{"formula": "LiCrF₄", "sg": "Cmmm, no. 65", "xc": "harmonic phonons (r2SCAN+U, with PBE+U's Born charges)", "lowest optical phonon frequency at Γ from r2SCAN+U (negative if imaginary) [1/cm]": 70, "highest zone-centre mode frequency from r²SCAN+U, neglecting LO–TO splitting [1/cm]": 568, "lowest vibrational frequency among modes that double the unit cell (r2SCAN with Hubbard U, negative for an unstable mode) [1/cm]": 77, "wavenumber of the largest imaginary mode at the r²SCAN+U level (written as negative, 0 if absent) [1/cm]": 0, "highest lattice vibrational frequency from r2SCAN with a Hubbard U correction [1/cm]": 702, "centroid of the r2SCAN+U phonon DOS [1/cm]": 331}
{"formula": "BeAl₂VO₆", "sg": "Pna2₁, no. 33", "xc": "harmonic phonons (r2SCAN+U, with PBEsol+U's Born charges)", "lowest optical phonon frequency at Γ from r2SCAN+U (negative if imaginary) [1/cm]": 167, "highest zone-centre mode frequency from r²SCAN+U, neglecting LO–TO splitting [1/cm]": 931, "lowest vibrational frequency among modes that double the unit cell (r2SCAN with Hubbard U, negative for an unstable mode) [1/cm]": 95, "wavenumber of the largest imaginary mode at the r²SCAN+U level (written as negative, 0 if absent) [1/cm]": 0, "highest lattice vibrational frequency from r2SCAN with a Hubbard U correction [1/cm]": 1012, "centroid of the r2SCAN+U phonon DOS [1/cm]": 500}
{"formula": "elpasolite K₂NaFeF₆", "xc": "harmonic phonons (r2SCAN+U, with PBE+U's Born charges)", "lowest optical phonon frequency at Γ from r2SCAN+U (negative if imaginary) [1/cm]": -38, "highest zone-centre mode frequency from r²SCAN+U, neglecting LO–TO splitting [1/cm]": 549, "lowest vibrational frequency among modes that double the unit cell (r2SCAN with Hubbard U, negative for an unstable mode) [1/cm]": -32, "wavenumber of the largest imaginary mode at the r²SCAN+U level (written as negative, 0 if absent) [1/cm]": -38, "highest lattice vibrational frequency from r2SCAN with a Hubbard U correction [1/cm]": 566}
{"formula": "LiNi₂CrO₄", "sg": "I4/mmm, no. 139", "xc": "harmonic phonons (r2SCAN+U, with PBEsol+U's Born charges)", "lowest optical phonon frequency at Γ from r2SCAN+U (negative if imaginary) [1/cm]": 213, "highest zone-centre mode frequency from r²SCAN+U, neglecting LO–TO splitting [1/cm]": 514, "lowest vibrational frequency among modes that double the unit cell (r2SCAN with Hubbard U, negative for an unstable mode) [1/cm]": 136, "wavenumber of the largest imaginary mode at the r²SCAN+U level (written as negative, 0 if absent) [1/cm]": 0, "highest lattice vibrational frequency from r2SCAN with a Hubbard U correction [1/cm]": 656, "centroid of the r2SCAN+U phonon DOS [1/cm]": 364}